DFT results

DFT-LDA run on Sb₂O₅ (#15) finished: cell volume V = 316.1 Å³, number of formula units Z = 4